Computed values

MnInO3 (P63cm), (11-20) surface, ending in Mn3O5 over O, from the bulk band edges / r2SCAN+U / surface ionization energy 5.5 eV
KNaNbCl6 (P-31c) / r2SCAN+rVV10 / unsigned quadrupole coupling constant (QCC) of Na 0.678 MHz / Na NQR frequency ν_NQR (highest line) 0.342 MHz / principal EFG component Vzz at the Nb site 14.2 ×10²¹ V/m² / ηQ(Nb) 0.04 / unsigned quadrupole coupling constant (QCC) of Nb 110 MHz / Nb NQR frequency ν_NQR (highest line) 18.4 MHz